Calculated properties

Sr8Al3 in P-1 / r²SCAN / mean atoms-in-molecules (AIM) charge on Sr 1.10 e / mean atoms-in-molecules (AIM) charge on Al -2.92 e